| Compound | Space group | Method | Remark | Result |
|---|---|---|---|---|
| elemental silicon-III | - | r2SCAN | - | volume of the conventional unit cell 293.4 Å³; number of atoms in the cell 16 |
| CsCl-type caesium iodide | - | PBEsol | - | volume of the unit cell (Z = 1) 91.60 Å³ |
| C2TiZr2 | C2/m, monoclinic | r2SCAN | - | unit cell volume 291.2 Å³; number of atoms in the cell 20 |
| ZnSnAs2 (zinc tin diarsenide) | P-4m2, tetragonal | PET-OMat-S (machine-learned potential) | - | cell volume V 105.2 Å³; number of atoms in the cell 4 |
| CaCoFeSb2 | I-4m2, tetragonal | PBE | not the ground state | unit cell volume 206.7 Å³; number of formula units Z 2 |
| CrMoO6 | P21/m, monoclinic | rVV10 | - | conventional cell volume (16 atoms) 199.8 Å³ |
| Be2Cu3Ga3Hg2Te10 | C2, monoclinic | r2SCAN+rVV10 | - | cell volume (Z = 2) 1093 Å³ |
| fcc metallic lithium | - | MACE-MPA-0 (machine-learned potential) | - | unit cell volume 79.98 Å³; number of atoms in the cell 4 |
| CoGe2Ni | Pmn21, orthorhombic | r2SCAN | - | volume of the unit cell 104.5 Å³; number of formula units Z 2; volume per atom 13.07 Å³ |
| TlCuPS3 | P21/c | r2SCAN | - | unit cell volume (Z = 4) 544.6 Å³ |
| Ni5Ta | P2/m, monoclinic | EAM (force field) | - | cell volume 69.39 Å³; number of formula units Z 1 |
| AuCdLiSn | F-43m, cubic | LDA | - | cell volume V (16 atoms) 291.7 Å³ |
| Al3Ga2In3N8 | Pm, monoclinic | SCAN | - | unit-cell volume (16 atoms) 198.6 Å³; volume per atom 12.41 Å³ |
| GeH2Br2 (dibromogermane) | C2/c, monoclinic | LDA | - | unit cell volume 778.7 Å³; number of atoms in the cell 40; volume per atom 19.47 Å³ |
| AlGaP2 | Pmmn, orthorhombic | PBEsol | - | unit cell volume 130.3 Å³; number of formula units Z 2; volume per atom 16.29 Å³ |
| stannite Cu2GeHgS4 | - | r2SCAN | - | unit-cell volume 318.3 Å³; number of atoms in the cell 16 |
| AlW2 | Fmmm, orthorhombic | r2SCAN | - | unit cell volume 185.9 Å³; number of formula units Z 4 |
| Al3CoTi2 | P4/mmm, tetragonal | r2SCAN | - | volume of the conventional unit cell 87.00 Å³; number of atoms in the cell 6; volume per atom 14.50 Å³ |
| cubic yttrium oxide fluoride | F-43m, cubic | PBE0 | - | cell volume 155.3 Å³; number of atoms in the cell 12 |
| BrClEu | Pnma, orthorhombic | r2SCAN+rVV10 | - | unit cell volume 314.4 Å³; number of atoms in the cell 12; volume per atom 26.20 Å³ |
| antifluorite Rb2Te | Fm-3m | PET-OMAD-S (machine-learned potential) | - | cell volume V 599.1 Å³; number of formula units Z 4 |
| Ni (nickel) | - | PBEsol | - | conventional cell volume 41.55 Å³; number of atoms in the cell 4 |
| S4SeZn5 | R3m, rhombohedral | PBEsol | - | conventional cell volume (hexagonal axes) 594.5 Å³; number of formula units Z 3; volume per atom 19.82 Å³ |
| AlGa3Mg2Te8 | C2, monoclinic | MACE-MPA-0+D3(BJ) (machine-learned potential) | - | conventional cell volume (28 atoms) 888.5 Å³ |
| L21 Ru2SnTi | - | vdW-DF2 | - | cell volume 266.9 Å³; number of formula units Z 4; volume per atom 16.68 Å³ |
| C2LuTa | P4/mmm, tetragonal | r2SCAN+rVV10 | - | unit cell volume (4 atoms) 48.68 Å³ |
| Ce2N3Re | Immm, orthorhombic | r2SCAN | - | volume of the unit cell 168.8 Å³; number of formula units Z 2; volume per atom 14.07 Å³ |
| Bi2Cs5SbSr2 | I4mm, tetragonal | PBE | - | cell volume V 1041 Å³; number of atoms in the cell 20 |
| Cd5S4Te | R3m, rhombohedral | PET-OMAD-S+D3(BJ) (machine-learned potential) | - | volume of the unit cell (hexagonal axes) 768.5 Å³; number of formula units Z 3 |
| BiCs4Hg4Sb3Tl4 | R3m, rhombohedral | PBEsol | doubtful: the cell's symmetry or starting geometry may have kept it from a lower structure | unit cell volume (hexagonal axes) 1831 Å³; number of atoms in the cell 48 |
| TaAs (tantalum monoarsenide) | Fm-3m, cubic | PBE | - | volume of the unit cell (Z = 4) 146.4 Å³ |
| Bi2Pd3S2 | I213, cubic | r2SCAN | - | volume of the unit cell (28 atoms) 590.5 Å³; volume per atom 21.09 Å³ |